Computed values

tetragonal GeC (space group P4₂/mnm)
functional: r2SCAN
unit cell volume: 100.0 Å³
number of atoms in the cell: 8
volume per atom: 12.50 Å³

Ba12V4O19 (space group C2/m)
functional: r2SCAN
unit cell volume (Z = 2): 1254 Å³

rhombohedral MgSiF₆ (space group R-3)
functional: r²SCAN0
unit cell volume (hexagonal axes): 266.9 Å³
number of atoms in the cell: 24

cubic KAl₂Ga (space group F-43m)
functional: PBEsol
unit cell volume (Z = 4): 340.7 Å³

orthorhombic Nb₃TiO₈ (space group C222)
functional: SevenNet-0 (machine-learned potential)
remark: doubtful: it relaxed to a cell whose proportions differ from the given one's by over 8%
unit cell volume (Z = 2): 309.2 Å³
volume per atom: 12.88 Å³

trigonal Cd₃Zn₅O₈ (space group P3m1)
functional: r2SCAN
unit cell volume: 213.6 Å³
number of formula units Z: 1

monoclinic Si₃C₂Ge (space group Cm)
functional: PBEsol
unit cell volume: 311.3 Å³
number of formula units Z: 4

monoclinic C₁₃H₉N₃O₂ (space group P2₁)
functional: r²SCAN+rVV10
unit cell volume: 509.2 Å³
number of formula units Z: 2
volume per atom: 9.430 Å³

orthorhombic BaRhSn₄ (space group Cmcm)
functional: r2SCAN
unit cell volume: 625.9 Å³
number of formula units Z: 4

MnFeAl2 (space group Fm-3m)
functional: MACE-MPA-0 (machine-learned potential)
unit cell volume (16 atoms): 197.4 Å³

trigonal Sn₃SiGe₄ (space group P3m1)
functional: GFN1-xTB (tight binding)
unit cell volume (8 atoms): 218.1 Å³

orthorhombic Cu₂ClI (space group Amm2)
functional: rev-vdW-DF2
unit cell volume: 165.1 Å³
number of atoms in the cell: 8